Simulation summary

We ran r2SCAN on Tl₅Mg₄Rb (P4/mmm) and found that its electronic density of states N(E_F) with SO coupling is 0.34 per eV per atom.